MgMnPt4Al2 intermetallic (R-3m) by r²SCAN -> Mn 3d PDOS at EF (states/eV/Mn atom) 0.29, Pt 5d PDOS at EF (states/eV/Pt atom) 0.35, Al 3p PDOS at EF (states/eV/Al atom) 0.37
palladium platinum sulfide Pd3PtS8 (P-3m1) by HSE06+D3(BJ) -> calculated band gap 0.00 eV